Simulation summary

RuHo₆O₁₂ (space group R3̄, rhombohedral) by DFT-r2SCAN → formation energy -3.32 eV/atom
Li(110) on VC(001) (rock salt structure) by r2SCAN+rVV10 → work of separation 2.16 J/m², work of adhesion (at most twice the metal's surface energy) 1.10 J/m², contact angle 0 degrees, spacing 2.06 Å
Y(NH3)5(BH4)3 (space group P63) by DFT-HSE06 → calculated least direct gap 6.57 eV, calculated band gap with spin-orbit coupling 6.44 eV
RuSbP (space group Pmn2₁, orthorhombic), hole-type charge carriers by HSE06 with spin–orbit coupling → Seebeck coefficient at 600 K (doping 1e+18 per cm³) 548 μV/K, Seebeck coefficient at 600 K (doping 1e+19 per cm³) 417 μV/K, Seebeck coefficient at 600 K (doping 1e+20 per cm³) 233 μV/K, Seebeck coefficient at 600 K (doping 1e+21 per cm³) 117 μV/K
Pt₂NiCdO₆ (space group Cmmm, orthorhombic) by r2SCAN+U → energy above hull 35 meV/atom, density 9.76 g/cm³, formation energy with spin-orbit coupling -0.974 eV/atom
ZrCrAgS₄ (space group P2/m, monoclinic) by DFT-r2SCAN → electron mass (along b) 0.28 m_e, electron mass (at 2° from [101]) 0.74 m_e, electron mass (at 5° from [10−1]) 23 m_e
CuAu(101)/Ni₂Si(100) stack by r2SCAN+rVV10 → work of separation 2.69 J/m², work of adhesion (at most twice the metal's surface energy) 2.69 J/m², contact angle 24 degrees, spacing 1.72 Å
Li2Ca3BiO6 (space group C2/m) by DFT-r2SCAN → field gradient Vzz (Li) 0.05 ×10²¹ V/m², field gradient's asymmetry (Li) 0.55, quadrupole coupling size (Li) 0.044 MHz, highest NQR line (Li) 0.023 MHz, field gradient Vzz (Bi) -5.74 ×10²¹ V/m², field gradient's asymmetry (Bi) 0.57
BiCu2F8 (space group I222) by r2SCAN+U → states at Fermi level with spin-orbit coupling 0.11 per eV per atom
P-3m1 SrZn2As2(0001) on P2/c ScTaO4(010) by r2SCAN+rVV10 with HSE06 band edges → valence offset (film less substrate) 4.23 eV, conduction offset (film less substrate) -0.48 eV
pekovite (SrSi₂B₂O₈), calculated at 300 K by DFT-r2SCAN → lattice thermal conductivity 5.4 W/(m K), isotopically pure lattice thermal conductivity 5.5 W/(m K), lattice thermal conductivity in 100 nm grains 3.8 W/(m K), lattice thermal diffusivity 2.5 mm²/s, isochoric heat capacity 2.14 MJ/(m³ K), heat capacity weighted anharmonic linewidth percent of frequency 1.3
monoclinic GeP (space group C2/m, monoclinic) by r2SCAN+rVV10 → bulk over shear modulus 1.26, longitudinal sound speed 4.19 km/s, transverse sound speed 2.60 km/s, mean sound speed 2.87 km/s, Debye temperature 308 K, minimum lattice thermal conductivity 0.68 W/(m K)
Mn₃YRa₄O₁₂ (space group R3̄m, rhombohedral) by r2SCAN+U → mean Bader charge (Ra) 1.65 e, mean Bader charge (Y) 2.20 e, mean Bader charge (Mn) 1.97 e, mean Bader charge (O) -1.23 e
PtSeS (space group C2/m, monoclinic), calculated at 300 K by r2SCAN+rVV10 → median speed (heat carriers along the worst direction) 0.92 km/s, median lifetime (heat carriers along the worst direction) 93 ps
AlBa₂Si₃ (space group Imm2, orthorhombic) by optB88-vdW → volume 26.9 Å³/atom
Im-3m Nb(100) on R-3m MgCN2(01-12) by r2SCAN+rVV10 → shortest distance across 2.14 Å, interface dipole 0.911 eV
β-Ga2O3 (space group C2/m), Mg on Ga's site next to S on O's site by DFT-HSE06 → binding energy (positive if they attract) (Fermi level at mid-gap) -0.09 eV, binding energy (positive if they attract) (Fermi level at the conduction band's bottom) -0.09 eV, binding energy (positive if they attract) (between neutral defects) 0.82 eV
Rb2HgNp2Se6 (space group C2/m) by r2SCAN+rVV10 → cohesive energy 3.89 eV/atom, density 5.90 g/cm³
Ba2Pd2Zn (space group C2/c) by DFT-r2SCAN → elastic constant (C44) 18.0 GPa, elastic constant (C55) 21.4 GPa, elastic constant (C66) 13.5 GPa, elastic constant (C15) -2.6 GPa, elastic constant (C25) 4.5 GPa, elastic constant (C35) -1.3 GPa
C14H14N2O6Sn (space group C2/c) by r2SCAN+rVV10 → calculated band gap 3.39 eV
IrInCaO₆ (space group P3̄1c, trigonal) by DFT-r2SCAN → bulk modulus 97 GPa
C₆H₁₃N₁₅O₅ (space group P1̄, triclinic) by r2SCAN+rVV10 shifted to the HSE06 gap → refractive index at 589 nm (at 38° from a) 1.53, refractive index at 589 nm (at 50° from b) 1.88, refractive index at 589 nm (at 42° from c) 2.00
Ru₆Ti₂B (space group Fm3̄m, cubic) by SOGGA → density of states within about 0.4 eV of the Fermi level 1.090 states/eV per atom
ReK₂BrCl₆ (space group P1, triclinic) by r2SCAN+rVV10 → electron density of states mass 3.5 m_e, effective density of conduction states at 300 K 1.7e+20 per cm³, distance to the next conduction band of its spin 0.98 eV, hole mass 47 m_e, hole density of states mass 16 m_e, effective density of valence states at 300 K 1.6e+21 per cm³